DFT results

When B2 Mo1 Ni1 W1 (#44) is calculated with r2SCAN, the states at the Fermi level per eV per atom of its element (W 5d) is 0.44, the states at the Fermi level per eV per atom of its element (Mo 4d) is 0.58, the states at the Fermi level per eV per atom of its element (Ni 3d) is 0.37 and the states at the Fermi level per eV per atom of its element (B 2p) is 0.067.
We ran r2SCAN on B2 Hf2 Ru5 Zn1 (#127) and found that its energy of formation is -0.60 eV per atom.